Calculated properties

LaRuZn4 (F-43m, No. 216) / PET-OMAD-S (machine-learned potential) (remark: without LO-TO splitting) / top optical phonon: 268 cm-1
RbIn5S8 (C2/m, No. 12) / r²SCAN (remark: without LO-TO splitting) / top optical phonon: 351 cm-1
Li4HgN2 (R-3m, No. 166) / GGA-PBEsol (remark: without LO-TO splitting) / top optical phonon: 645 cm-1
Cs3RbCl4 (Cmmm, No. 65) / r²SCAN (remark: without LO-TO splitting) / top optical phonon: 143 cm-1
Mo2RhNi (Pmmm, No. 47) / MACE-MPA-0 (machine-learned potential) (remark: without LO-TO splitting) / top optical phonon: 200 cm-1
BaSnTe (P-6m2, No. 187) / PET-OMat-S (machine-learned potential) (remark: without LO-TO splitting) / top optical phonon: 83 cm-1
KLaSnF6 (P3, No. 143) / HSE (remark: without LO-TO splitting) / top optical phonon: 389 cm-1
Mg2Lu2O5 (P63/mmc) / MACE-MPA-0 (machine-learned potential) (remark: without LO-TO splitting) / top optical phonon: 635 cm-1
SrPtO3 (Imma, No. 74), +2% biaxial strain in the (100) plane / MACE-MPA-0 (machine-learned potential) (remark: without LO-TO splitting) / top optical phonon: 502 cm-1
potassium tetrachlorogallate (KGaCl4) (Pnna, No. 52) / r2SCAN+rVV10 (remark: without LO-TO splitting) / top optical phonon: 385 cm-1
RbVSe2 (Fddd, No. 70) / r2SCAN+rVV10 (remark: without LO-TO splitting) / top optical phonon: 340 cm-1
NaDyPd6O8 (Pm-3, No. 200) / r²SCAN (remark: without LO-TO splitting) / top optical phonon: 589 cm-1
Ti3AlCN (P-3m1, No. 164) / PET-OMAD-S (machine-learned potential) (remark: without LO-TO splitting) / top optical phonon: 678 cm-1
Bi2O2S (P-3m1), +1% biaxial strain in the (0001) plane / AM05 (remark: without LO-TO splitting) / top optical phonon: 386 cm-1
KV4O10 (Cmcm) / vdW-DF3-opt2 (remark: without LO-TO splitting) / top optical phonon: 1046 cm-1
SnZrCl6 (R-3, No. 148), on the lattice of SnZrBr6 / HSEsol (remark: without LO-TO splitting) / top optical phonon: 329 cm-1